First-principles data

compound, symmetry, theory, resistivity–mean free path product along the worst axis [×10⁻¹⁶ Ω m²]
NbPd3, "P6_3/mmc, No. 194", r2SCAN, 24.1